First-principles data

tetragonal Cs2TeI4Br2 in No. 139
functional: r²SCAN+rVV10
quadrupole coupling size (Br): 287 MHz
highest NQR line (Br): 144 MHz

rhombohedral MoLiO2 in No. 166
functional: r²SCAN+U
quadrupole coupling size (Mo): 0.529 MHz
highest NQR line (Mo): 0.152 MHz
field gradient Vzz (O): -1.14 ×10²¹ V/m²
field gradient's asymmetry (O): 0.43
quadrupole coupling size (O): 0.706 MHz
highest NQR line (O): 0.205 MHz